Calculated properties

formula; theory; remark; κ_AF(600 K) [W/(m·K)]
amorphous Zr54Hf27Ti19 oxide; r2SCAN+rVV10; "a learned potential made the glass; this method failed its lab check; its conductivities tend to be low"; 1.14